We ran r2SCAN+rVV10 on BiAs<sub>2</sub>PSe<sub>2</sub>Te<sub>4</sub> (Pm, no. 6) (remark: doubtful: the gap is so narrow that the bands may be inverted) and found that its directional harmonic mean hole mass ⟨1/m<sub>h</sub>*⟩⁻¹ is 0.377 mₑ.
We ran SCAN on SrCaOsH6 (F-43m) (remark: doubtful) and found that its directional harmonic mean hole mass ⟨1/m<sub>h</sub>*⟩⁻¹ is 7.091 mₑ.
We ran PBEsol on RbCuC2 (P42/mmc) (remark: doubtful) and found that its directional harmonic mean hole mass ⟨1/m<sub>h</sub>*⟩⁻¹ is 1.065 mₑ.
When HgZn<sub>7</sub>S<sub>7</sub>Se (P3m1, no. 156) is calculated with r2SCAN, the directional harmonic mean hole mass ⟨1/m<sub>h</sub>*⟩⁻¹ is 0.413 mₑ and the median optical excitation energy is 6.351 eV.
We ran HLE17 on Ca<sub>2</sub>Zn<sub>3</sub>Se<sub>4</sub>Te (R3m, no. 160) and found that its directional harmonic mean hole mass ⟨1/m<sub>h</sub>*⟩⁻¹ is 1.021 mₑ.
When SrTaNO<sub>2</sub> (I4cm, no. 108) is calculated with r2SCAN, the directional harmonic mean hole mass ⟨1/m<sub>h</sub>*⟩⁻¹ is 0.501 mₑ, the G<sub>Hill</sub> is 102.1 GPa, the Hill-averaged Young's modulus is 247.8 GPa, the elastic stiffness constant C<sub>11</sub> is 310.5 GPa, the elastic stiffness constant C<sub>12</sub> is 90.06 GPa and the elastic stiffness constant C<sub>13</sub> is 92.39 GPa.
We ran r2SCAN on In<sub>2</sub>Sn<sub>2</sub>O<sub>7</sub> (C2/m, no. 12) and found that its directional harmonic mean hole mass ⟨1/m<sub>h</sub>*⟩⁻¹ is 2.201 mₑ.
When NbV<sub>3</sub>O<sub>10</sub> (Pm, no. 6) is calculated with r2SCAN+D3(BJ)-ATM, the directional harmonic mean hole mass ⟨1/m<sub>h</sub>*⟩⁻¹ is 2.699 mₑ.
When Cd<sub>2</sub>Zr<sub>3</sub>O<sub>8</sub> (C2/m, no. 12) (+1.5% biaxial strain in the (010) plane) is calculated with PBEsol (remark: doubtful), the directional harmonic mean hole mass ⟨1/m<sub>h</sub>*⟩⁻¹ is 1.600 mₑ.
When LiAuS (Cmcm, no. 63) is calculated with rSCAN (remark: doubtful), the directional harmonic mean hole mass ⟨1/m<sub>h</sub>*⟩⁻¹ is 0.568 mₑ.
We ran SCAN on Sr2Ge (Fm-3m) and found that its directional harmonic mean hole mass ⟨1/m<sub>h</sub>*⟩⁻¹ is 0.611 mₑ.
We ran LAK on Cu<sub>2</sub>CaGeSe<sub>4</sub> (I-42m, no. 121) (remark: doubtful) and found that its directional harmonic mean hole mass ⟨1/m<sub>h</sub>*⟩⁻¹ is 0.789 mₑ.
We ran vdW-DF2 on BaHfS3 (R-3) (remark: doubtful) and found that its directional harmonic mean hole mass ⟨1/m<sub>h</sub>*⟩⁻¹ is 0.707 mₑ.
When NaGaSnS4 (I-4) is calculated with r2SCAN, the directional harmonic mean hole mass ⟨1/m<sub>h</sub>*⟩⁻¹ is 0.950 mₑ.
When AgAu3Bi4O8 (Imm2) is calculated with mBJ (remark: doubtful), the directional harmonic mean hole mass ⟨1/m<sub>h</sub>*⟩⁻¹ is 2.843 mₑ.
When Mg<sub>2</sub>Hg<sub>3</sub>Zn<sub>2</sub>Te<sub>7</sub> (R3m, no. 160) is calculated with r2SCAN, the directional harmonic mean hole mass ⟨1/m<sub>h</sub>*⟩⁻¹ is 0.176 mₑ.
When Cs<sub>2</sub>PdBiSb (Amm2, no. 38) (1 + 1 superlattice) is calculated with r2SCAN (remark: doubtful), the directional harmonic mean hole mass ⟨1/m<sub>h</sub>*⟩⁻¹ is 1.253 mₑ.
When CdHgZn2Te4 (Pm) (-2.4% biaxial strain in the (001) plane) is calculated with GLLB-SC, the directional harmonic mean hole mass ⟨1/m<sub>h</sub>*⟩⁻¹ is 0.174 mₑ.
We ran PBEsol on Be3ZnS3Se (P3m1) and found that its directional harmonic mean hole mass ⟨1/m<sub>h</sub>*⟩⁻¹ is 0.524 mₑ, its G<sub>Hill</sub> is 50.84 GPa, its Hill-averaged Young's modulus is 127.5 GPa, its elastic stiffness constant C<sub>11</sub> is 155.0 GPa and its elastic stiffness constant C<sub>12</sub> is 54.04 GPa.
We ran MGGAC on HfSi<sub>2</sub>GeO<sub>8</sub> (Cmm2, no. 35) and found that its directional harmonic mean hole mass ⟨1/m<sub>h</sub>*⟩⁻¹ is 1.702 mₑ.